Computed values

- Mg8Zn2Ga (#12): r²SCAN volume of the unit cell (Z = 2) 440.2 Å³
- SrLi (#221): GGA-PBEsol volume of the unit cell (Z = 1) 73.80 Å³
- Ti3Co2Cu (P-3m1): EAM (force field) volume of the unit cell (Z = 1) 86.07 Å³, volume per atom 14.35 Å³
- InScAl4N6 (#156): MACE-MPA-0 (machine-learned potential) volume of the unit cell 145.2 Å³, number of atoms in the cell 12, volume per atom 12.10 Å³